First-principles data

We ran DFT-HSE06 on In on Si's site in amorphous HfSiO4 (mean over sites) (remark: this method failed its lab check; a learned potential made the glass) and found that its effective correlation energy U (charge -2) is -0.36 eV.
We ran DFT-HSE06 on F at the O position (F_O) in amorphous O71.43Ta28.57 (averaged over sites) (remark: this method failed its lab check; a learned potential made the glass; only 1 of 6 sites gave a value) and found that its effective correlation energy U (charge 0) is -0.04 eV.
When C at the O position (C_O) in amorphous O66.67Si33.33 (averaged over sites) is calculated with DFT-HSE06 (remark: this method failed its lab check; a learned potential made the glass; HSE06 spreads holes too much in silica), the effective correlation energy U (charge +1) is 1.28 eV, the effective correlation energy U (charge 0) is 2.68 eV and the effective correlation energy U (charge -1) is 1.47 eV.
We ran DFT-HSE06 on Ir at the Si position (Ir_Si) in amorphous N18.18O45.45Si36.36 (averaged over sites) (remark: this method failed its lab check in oxides; a learned potential made the glass; HSE06 spreads holes too much in silica) and found that its effective correlation energy U (charge 0) is 1.72 eV and its effective correlation energy U (charge -1) is 1.92 eV.